DFT results

According to r2SCAN+D3, LaIr3 (R-3m) has a unit-cell volume (hexagonal axes) of 659.2 Å³ and a number of atoms in the cell of 36.